[LDA+U, by the generalised Bloch theorem] Rh2AlFeO6 (P-6m2): spin-spiral modulation wavelength with generalized Bloch boundary conditions = 5 Å